PdCo2PtGe2 in P3m1
functional: PBEsol+DMFT
electronic heat capacity coefficient γ: 13.932 mJ/(mol K²)

Y2Ir3ZnSi4 in P-4m2
functional: r2SCAN
energy above hull: 64 meV/atom
cohesive energy: 5.93 eV/atom
states at Fermi level: 0.45 per eV per atom
unenhanced Sommerfeld coefficient: 10.5 mJ/(mol K²)
density: 9.24 g/cm³
formation energy with spin-orbit coupling: -0.949 eV/atom

Ba3SiF in C2/m
functional: r2SCAN+rVV10
energy above hull: 96 meV/atom
cohesive energy: 3.93 eV/atom
states at Fermi level: 0.32 per eV per atom
unenhanced Sommerfeld coefficient: 3.75 mJ/(mol K²)
density: 4.18 g/cm³

Ti2V2CN3 in Cmmm
functional: PBEsol+DMFT
electronic heat capacity coefficient γ: 15.520 mJ/(mol K²)

LaRuAsO in P4/nmm, (100) face, 6.1 Å thick layer
functional: PBEsol+DMFT
electronic heat capacity coefficient γ: 7.064 mJ/(mol K²)

MoAs2 in C2/m, external pressure of 20 GPa
functional: r2SCAN
lowest optical phonon at the zone centre (negative if imaginary): 159.3 cm⁻¹
mean linear thermal expansion coefficient at 300 K: 4.743 10⁻⁶/K
mean Grüneisen parameter at 300 K: 1.363
heat capacity at constant pressure at 300 K: 68.43 J/(mol K)
entropy at 298.15 K: 77.16 J/(mol K)

VSe4 in P4/mcc
functional: PBEsol+DMFT
electronic heat capacity coefficient γ: 5.020 mJ/(mol K²)

Tl2SnTeSe in P21/m
functional: r2SCAN+rVV10
energy above hull: 20 meV/atom
cohesive energy: 3.05 eV/atom
states at Fermi level: 0.04 per eV per atom
unenhanced Sommerfeld coefficient: 0.50 mJ/(mol K²)
density: 7.46 g/cm³
formation energy with spin-orbit coupling: -0.332 eV/atom

KCeCoSe3 in Cmcm
functional: r2SCAN+rVV10
energy above hull: 36 meV/atom
cohesive energy: 4.48 eV/atom
states at Fermi level: 0.40 per eV per atom
unenhanced Sommerfeld coefficient: 5.70 mJ/(mol K²)
density: 4.80 g/cm³

CrPd8Au2 in C2/m
functional: r2SCAN
energy above hull: 9 meV/atom
cohesive energy: 4.02 eV/atom
states at Fermi level: 1.10 per eV per atom
unenhanced Sommerfeld coefficient: 28.6 mJ/(mol K²)
density: 12.8 g/cm³
formation energy with spin-orbit coupling: -0.099 eV/atom

Nb3Mo3B4 in Amm2
functional: r2SCAN
energy above hull: 8 meV/atom
cohesive energy: 6.73 eV/atom
states at Fermi level: 0.35 per eV per atom
unenhanced Sommerfeld coefficient: 8.3 mJ/(mol K²)
density: 8.44 g/cm³

LaRh3Si2 in Imma
functional: ab initio molecular dynamics (r2SCAN, at a learned potential's melting point)
heat of fusion by ab initio dynamics: 215.4 kJ/mol
change of volume on melting: 8.8 %
volume of the crystal at the calculated melting point, by ab initio dynamics: 17.60 Å³ per atom
density of the melt at the calculated melting point, by ab initio dynamics: 7.28 g/cm³
mean diffusion coefficient of the melt's atoms at the calculated melting point, by ab initio dynamics: 2.5 10⁻⁵ cm²/s
density of states at the Fermi level of the melt at the calculated melting point, by ab initio dynamics: 0.56 per eV and atom

Cu2Se3 in R-3m
functional: PBEsol+DMFT
electronic heat capacity coefficient γ: 7.135 mJ/(mol K²)

MoCrFe in R-3m
functional: r2SCAN
energy above hull: 230 meV/atom
cohesive energy: 4.36 eV/atom
states at Fermi level: 1.16 per eV per atom
unenhanced Sommerfeld coefficient: 8.22 mJ/(mol K²)
density: 8.76 g/cm³

YTaIr2Al in I-4m2
functional: r2SCAN
energy above hull: 38 meV/atom
cohesive energy: 6.84 eV/atom
states at Fermi level: 1.03 per eV per atom
unenhanced Sommerfeld coefficient: 12.10 mJ/(mol K²)
density: 11.88 g/cm³
formation energy with spin-orbit coupling: -0.867 eV/atom

RuIrTaSe6 in Pmn21
functional: PET-MAD, harmonic, on a structure that the potential relaxed and DFT didn't
ratio of the lowest phonon gap's upper edge to its lower (1 if there is no gap) by a learned potential: 1.06
zero-point energy by a learned potential: 29.8 meV per atom
vibrational entropy at 298 K by a learned potential: 313.2 J/(mol K)

Tb2ErIn3Te6 in C2/m
functional: r2SCAN+rVV10
remark: 4f levels left out
energy above hull: 20 meV/atom
states at Fermi level: 0.017 per eV per atom
unenhanced Sommerfeld coefficient: 0.5 mJ/(mol K²)
density: 6.68 g/cm³
formation energy with spin-orbit coupling: -1.119 eV/atom

P2O5/Al2O3-doped SiO2 glass (13.8 mol% P2O5 and 6 mol% Al2O3)
functional: r2SCAN+rVV10
remark: a learned potential made the glass; the cells have voids
vibrational entropy at 300 K: 1.72 k_B per atom
zero-point energy: 105 meV/atom

MgPtAgZn in F-43m
functional: r2SCAN
energy above hull: 44 meV/atom
cohesive energy: 3.40 eV/atom
states at Fermi level: 0.30 per eV per atom
unenhanced Sommerfeld coefficient: 2.80 mJ/(mol K²)
density: 10.49 g/cm³
formation energy with spin-orbit coupling: -0.447 eV/atom

Sr2PtCoSi2 in P-4m2, (001)-plane biaxial strain: -0.8%
functional: PBEsol+DMFT
electronic heat capacity coefficient γ: 7.968 mJ/(mol K²)

TmRh3C in Pm-3m
functional: r2SCAN
isochoric heat capacity (50 K): 37.5 J/(mol K)
isochoric heat capacity (100 K): 76.0 J/(mol K)
isochoric heat capacity (200 K): 102.0 J/(mol K)
isochoric heat capacity (298 K): 112.0 J/(mol K)
isochoric heat capacity (600 K): 121.0 J/(mol K)
isochoric heat capacity (1000 K): 123.5 J/(mol K)

CaSe2O5 in Pbcn
functional: r2SCAN
vibrational entropy (50 K): 23.2 J/(mol K)
vibrational entropy (100 K): 64.0 J/(mol K)
vibrational entropy (200 K): 135.2 J/(mol K)
vibrational entropy (298 K): 192.0 J/(mol K)
vibrational entropy (600 K): 311.2 J/(mol K)
vibrational entropy (1000 K): 408.0 J/(mol K)

Ho2RhGe2 in C2/m
functional: r2SCAN
energy above hull: 0.0 meV/atom
states at Fermi level: 0.39 per eV per atom
unenhanced Sommerfeld coefficient: 4.55 mJ/(mol K²)
density: 9.51 g/cm³

B2 RhAl, +1% [110] uniaxial strain
functional: PBEsol+DMFT
electronic heat capacity coefficient γ: 1.214 mJ/(mol K²)

Ti4CNS2 in P-3m1
functional: r2SCAN
energy above hull: 17 meV/atom
cohesive energy: 6.23 eV/atom
states at Fermi level: 0.42 per eV per atom
unenhanced Sommerfeld coefficient: 7.84 mJ/(mol K²)
density: 4.75 g/cm³

Ta2TiFe3As3 in Amm2
functional: PBEsol+DMFT
electronic heat capacity coefficient γ: 48.609 mJ/(mol K²)

Sr3Ag9Zn2 in Immm
functional: r2SCAN
energy above hull: 40 meV/atom
cohesive energy: 2.63 eV/atom
states at Fermi level: 0.35 per eV per atom
unenhanced Sommerfeld coefficient: 11.5 mJ/(mol K²)
density: 7.25 g/cm³

Ca3Ni2Si2 in Pbcm
functional: r2SCAN
energy above hull: 15 meV/atom
cohesive energy: 4.09 eV/atom
states at Fermi level: 0.36 per eV per atom
unenhanced Sommerfeld coefficient: 5.95 mJ/(mol K²)
density: 3.52 g/cm³

TiPtAl in P63/mmc
functional: PBEsol+DMFT
electronic heat capacity coefficient γ: 5.739 mJ/(mol K²)

Zr5Si in Cmmm
functional: r2SCAN
energy above hull: 198 meV/atom
cohesive energy: 5.74 eV/atom
states at Fermi level: 1.37 per eV per atom
unenhanced Sommerfeld coefficient: 19.38 mJ/(mol K²)
density: 6.35 g/cm³

Y4Pd2Ga5 in P2/m
functional: r2SCAN
energy above hull: 157 meV/atom
cohesive energy: 4.24 eV/atom
states at Fermi level: 0.53 per eV per atom
unenhanced Sommerfeld coefficient: 13.6 mJ/(mol K²)
density: 6.53 g/cm³

Ti4N3SO in Cm
functional: PBEsol+DMFT
electronic heat capacity coefficient γ: 11.241 mJ/(mol K²)